Within r2SCAN+rVV10, CsDyZnSe3 (space group Cmcm) (at a temperature of 600 K) is found to have a median speed (heat carriers along the worst direction) of 1.1 km/s and a median lifetime (heat carriers along the worst direction) of 7.7 ps.
AgAsS (space group Pnma) (at a temperature of 300 K) was studied in DFT-r2SCAN, where its median speed (heat carriers along the best direction) equals 1.7 km/s and its median lifetime (heat carriers along the best direction) equals 3.5 ps.
Cu2CrS4 (space group I-42m) (at a temperature of 300 K) was studied in r2SCAN+rVV10, where its median speed (heat carriers along the worst direction) equals 1.4 km/s and its median lifetime (heat carriers along the worst direction) equals 41 ps.
Within r2SCAN+rVV10, Ba3Sc2Bi4 (space group C2/m) (at a temperature of 300 K) is found to have a median speed (heat carriers along the best direction) of 0.91 km/s and a median lifetime (heat carriers along the best direction) of 10 ps.